First-principles data

crystal; space group; method; result
SnCoCuAg; Pmmm; HSE06; unit-cell volume (Z = 1) 59.58 Å³
CuNbS2; P63mc; r2SCAN; "unit-cell volume 130.9 Å³; number of atoms in the cell 8; volume per atom 16.36 Å³"